Calculated properties

## antiperovskite Lu3InN [Pm-3m]
DFT (PBEsol) results
lowest optical-branch frequency at the BZ center (negative for an imaginary mode): 109.2 cm^-1
mean linear expansion coefficient α at 300 K: 8.899 ppm/K
Grüneisen γ(300 K): 1.424
heat capacity at constant pressure (300 K): 117.30 J/(mol K)
entropy S at T = 298.15 K: 180.60 J/(mol K)